Calculated properties

Calculations on 3R-WS₂ (No. 160) with PBE+D3(BJ) yield a unit cell volume (hexagonal axes) of 156.2 Å³ and a number of formula units Z of 3.

With revTPSS, we obtain for Cs₂AgYI₆ (cesium silver yttrium iodide) (No. 225) a unit cell volume of 1755 Å³ and a number of atoms in the cell of 40.

Calculations on RuZrLa₂As₂O₂ (No. 115) with DFT (PBEsol) yield a unit cell volume of 151.0 Å³ and a number of formula units Z of 1.

With DFT (PBE), we obtain for stannite SnCoCu₂S₄ a unit cell volume (16 atoms) of 314.9 Å³ and a volume per atom of 19.68 Å³.

Calculations on ordered CuIn₀.₅Ga₀.₅TeSe (No. 1) with HISS yield a unit cell volume of 206.6 Å³ and a number of atoms in the cell of 8.

With r2SCANh, we obtain for CuFeO₅P (No. 62) a unit cell volume (32 atoms) of 344.3 Å³.

With PET-OMat-S (machine-learned potential), we obtain for TlCl (thallium chloride) (No. 225) a unit cell volume (Z = 4) of 277.6 Å³.

Calculations on intermetallic PtNi₂Cu₃ (No. 6) with MACE-MPA-0 (machine-learned potential) yield a unit cell volume (Z = 1) of 74.20 Å³.